Calculated properties

BaPd$_2$InSb in P4/nmm by DFT (r2SCAN) -> size of the In NMR quadrupolar coupling C$_Q$ 57.1 MHz, In NQR frequency ν$_{NQR}$ (highest line) 9.52 MHz, electric field gradient V$_{zz}$ at Sb 5.78 ×10²¹ V/m², electric field gradient asymmetry η at the antimony nucleus 0.00, size of the Sb NMR quadrupolar coupling C$_Q$ 75.8 MHz, Sb NQR frequency ν$_{NQR}$ (highest line) 22.8 MHz
YAgSeS in P2$_1$ by DFT (r2SCAN) -> bulk modulus 65 GPa
hexagonal FeInO3 in P63/mmc, at 600 K by r2SCAN+U -> κ$_{lat}$ (a axis) 9.9 W/(m·K), phonon thermal conductivity along b 9.9 W/(m·K), κ$_L$,c 8.6 W/(m·K)
CaLaBiTe in R3m by r2SCAN shifted to the HSE06 gap with spin–orbit coupling -> n(0) 3.30, electronic dielectric constant 10.9, real refractive index (589 nm) 3.32, optical anisotropy Δn in the long-wavelength limit 0.095, birefringence at 589 nm 0.099, energy at which direct absorption first reaches 1 per micrometre 1.02 eV
CuMg30VO32 in Pmmm by r2SCAN+U -> volume 9 Å3/atom
Sr4Ag in I4/m by DFT (r2SCAN) -> ρ × λ (worst axis) 28.3 ×10⁻¹⁶ Ω m²
Bi$_2$Sn$_2$S$_5$ in P$\bar{3}$m1 by r2SCAN+rVV10 -> volume 25 Å3/atom
CaHgF$_5$ in C2/c by DFT (r2SCAN) -> energy above the ground-state hull 84 meV/atom, atomisation energy per atom 3.45 eV/atom, ρ 4.65 g/cm³, ΔH$_f$ (incl. SOC) -2.469 eV/atom
Ca3Ti2O7 in Cmcm by DFT (r2SCAN) (remark: has imaginary modes; without LO-TO splitting) -> top zone-centre optical mode 832 1/cm
TaW2MoB4 in Pmm2 by DFT (r2SCAN) -> real part of the dielectric constant at a wavelength of 633 nm -3.9, imaginary part of the dielectric function at 633 nm 17
Li4Ce3YSe8 in R-3m by DFT (r2SCAN) -> magnetic moment at the Ce site 1.01 Bohr magnetons
RbLi2BiBr3Cl3 in P1 by r2SCAN+D4 -> electron band mass 1.07 m0